First-principles data

GFN1-xTB (tight binding) predicts that trigonal WZrSSe3 (P3m1) (remark: doubtful: it relaxed to a cell whose proportions differ from the given one's by over 8%) has a unit cell volume (6 atoms) of 124.6 Å³.
r2SCAN predicts that rhombohedral Sc2SiTe (R-3m) has a cell volume (hexagonal axes, Z = 3) of 278.0 Å³ and a volume per atom of 23.17 Å³.